First-principles data

SnNiIrZr in R3m, no. 160 | DFT-PBEsol | mean atomic volume 16.3 Å³/atom
ReHfAl5BeLa4Sr4O24 in Cm, no. 8 | DFT (r2SCAN) | mean atomic volume 11.5 Å³/atom